Task: estimate the DFT-HSE06 result for the (21-34) surface of CaVO2 (R-3m) (ending in CaVO2 over CaVO2, from the bulk band edges).
Answer: surface ionisation energy 2.79 eV

Q: What does r²SCAN+rVV10 give for cubic Au(111)/cubic ScPd₃(111)?
A: The work of separation is 3.16 J/m2, the shortest interatomic distance across the interface is 2.82 Å and the Φ(film) − Φ(substrate) is 0.886 eV.

Q: What does r²SCAN+rVV10 give for orthorhombic Fr₂KInBi₂ (Ibam, orthorhombic)?
A: The mean energy of the filled bismuth 6s states measured from the valence band edge is -9.92 eV, the electron occupation of the 6p subshell per bismuth atom is 4.1 and the mean energy of the filled bismuth 6p states measured from the valence band edge is -1.05 eV.

Task: estimate the r²SCAN+rVV10 with HSE06 band edges result for cubic SrO(100) deposited on cubic AlP(100).
Answer: hole barrier from the film into the substrate -2.35 eV and electron barrier from the substrate into the film 0.157 eV

Task: estimate the DFT-r2SCAN result for a rhodium dopant on an aluminum site (Rh_{Al}) in a-Zr₁₈.₁₈Al₁₈.₁₈O₆₃.₆₄ (average over sites) (remark: the same calculation in HSE06 failed its lab check; a learned potential made the glass).
Answer: transition level ε(0/1+) measured from the VBM 0.98 eV, acceptor ionization energy (1−/0) 1.97 eV and transition level ε(2−/1−) measured from the VBM 2.85 eV

Q: What does DFT-r2SCAN give for Ni3Zn2Sn (P-3m1) (+3.6% shear strain between [11-20] and [0001])?
A: The average distance from each atom to its closest neighbor is 2.478 Å, the shortest Sn–neighbor distance in the first coordination shell is 2.549 Å and the d_max from Sn to its first coordination shell is 2.584 Å.

Task: estimate the r²SCAN+rVV10 shifted to the HSE06 gap result for monoclinic C₁₄H₁₄Cl₂N₄Pb (P2/c, monoclinic).
Answer: refractive index extrapolated to infinite wavelength 1.87, ion-clamped dielectric constant 3.49, refractive index at 589 nm 1.96, optical anisotropy Δn in the long-wavelength limit 0.262, birefringence at a wavelength of 589 nm 0.353 and constringence 9.7

Q: What does r²SCAN+rVV10 give for tetragonal CsMnP (P4/nmm, tetragonal) (at T = 600 K)?
A: The 100 × F_cubic/F_harmonic at classical thermal displacements is 29, the percent 4-phonon contribution to τ⁻¹ of heat-carrying phonons is 19 and the coherence contribution to lattice thermal conductivity in percent is 4.

Q: What does DFT-r2SCAN give for orthorhombic Pd₃CuAl (Cmcm, orthorhombic)?
A: The mean ε2 over 800–2500 nm (interband only, no Drude term) is 34.

Task: estimate the DFT-r2SCAN result for monoclinic CaNiSn (C2/m, monoclinic).
Answer: ⟨q_Bader⟩(Ca) 1.36 e, ⟨q_Bader⟩(Ni) -0.74 e and ⟨q_Bader⟩(Sn) -0.63 e

Q: What does DFT-r2SCAN give for rhombohedral Ti₃Fe₈Ga (R3m, rhombohedral)?
A: The volume is 13.1 Å3/atom.

Q: What does r²SCAN+U give for infinite-layer NdNiO₂?
A: The modulus of the oxygen nuclear quadrupole coupling e²Qq/h is 2.19 MHz and the O NQR frequency ν_NQR (highest line) is 0.639 MHz.